Formula & Space group & Case & Method & Remark & Result \\
\hline
MgZrRuSn & #216 & - & r2SCAN meta-GGA & - & Pugh ratio (K/G) 2.74; longitudinal wave speed c_L 5.11 km/s; transverse speed of sound 2.53 km/s; average sound velocity 2.84 km/s; Debye temp. 324 K; minimal lattice thermal conductivity (k_min) 0.83 W/mK \\
SrSnSe2F & P4/nmm & - & r2SCAN meta-GGA & - & enthalpy of formation -1.93 eV atom⁻¹ \\
Ti4Sn & #11 & - & r2SCAN meta-GGA & - & compression modulus 111 GPa \\
Nd2NiMnO6 double perovskite & - & - & r²SCAN+U & 4f levels left out & theoretical energy band gap 1.94 eV \\
Ta2NiPd9 & #123 & - & r2SCAN meta-GGA & - & PDOS(E_F) of tantalum 5d orbitals per eV per atom of Ta 0.23; PDOS(E_F) of nickel 3d orbitals per eV per atom of Ni 2.03; PDOS(E_F) of palladium 4d orbitals per eV per atom of Pd 0.081 \\
Ag4Zn3 & P6/mmm & - & r2SCAN meta-GGA & - & PDOS(E_F) of silver 4d orbitals per eV per atom of Ag 0.046; PDOS(E_F) of zinc 3d orbitals per eV per atom of Zn 0.008 \\
(010)-oriented Ti2Ta4Nb surface & #2 & d_slab = 12.2 Å & r2SCAN meta-GGA & - & γ_surf 2.55 J/m^2 \\
CdIn10GeTe12Se6 & #1 & - & r²SCAN+rVV10 & - & magnetic moment 0.00 μ_B/atom \\